| Formula | Symmetry | Functional | Result |
|---|---|---|---|
| Rh3Ru | #221 | PBEsol+D3(BJ)-ATM | conventional cell volume 52.88 Å³; number of atoms in the cell 4 |
| Ti2WMoSi4 | Pmm2 | PET-MAD-S 1.6 (machine-learned potential) | conventional cell volume 116.1 Å³; number of atoms in the cell 8; volume per atom 14.52 Å³ |
| Ge3SiSn6 | #6 | r²SCAN | conventional cell volume 596.1 Å³; number of formula units Z 2 |
| AgBiSn | #107 | PET-OMAD-S (machine-learned potential) | conventional cell volume (6 atoms) 145.0 Å³ |
| Mg2Zn2STe3 | Pmm2 | PBEsol0+SOC | conventional cell volume (8 atoms) 221.5 Å³; volume per atom 27.69 Å³ |
| ordered In0.5Ga0.5AlO3 | #146 | SevenNet-0 (machine-learned potential) | conventional cell volume (hexagonal axes) 318.0 Å³; number of atoms in the cell 30 |
| BiFe2LaO6 | #146 | PET-OMat-S+D3(BJ) (machine-learned potential) | conventional cell volume (hexagonal axes) 372.1 Å³; number of formula units Z 3 |
| BaSe4SiSn | #11 | r2SCAN+rVV10 | conventional cell volume (14 atoms) 400.5 Å³ |
| GeIrV6 | #200 | r2SCAN-L | conventional cell volume (Z = 1) 108.0 Å³ |
| hexagonal close-packed zirconium | - | OFR2 | conventional cell volume 46.70 Å³; number of atoms in the cell 2 |
| Bi4GeTe7 | #164 | GFN1-xTB (tight binding) | conventional cell volume 346.3 Å³; number of formula units Z 1 |
| CN5Ti6 | #12 | r²SCAN | conventional cell volume 231.2 Å³; number of atoms in the cell 24 |
| Ag4Te4Ti | #121 | HISS+SOC | conventional cell volume (18 atoms) 536.3 Å³ |
| MoW6 | #12 | GGA-PBEsol | conventional cell volume 219.0 Å³; number of formula units Z 2 |
| cubic Laves phase Cu2Mg | - | GGA-PBE | conventional cell volume (Z = 8) 349.6 Å³ |
| C3Cr2Ti2 | #160 | MACE-MPA-0 (machine-learned potential) | conventional cell volume (hexagonal axes) 209.4 Å³; number of atoms in the cell 21; volume per atom 9.969 Å³ |